Computed values

GGA-PBEsol run on In₂TaNbO₈ [P2], (010) in-plane biaxial strain of +2.4% finished: distance from Ta to its farthest first-shell neighbor = 2.119 Å, ε_zz (z normal to the (010) plane) = -2.399 %